First-principles data

PBE run on LaPb3 (Pm-3m) finished: calculated bandgap = 0.00 eV; vs measured: band gap = 0 eV (Cu3Au type, a metal, no gap)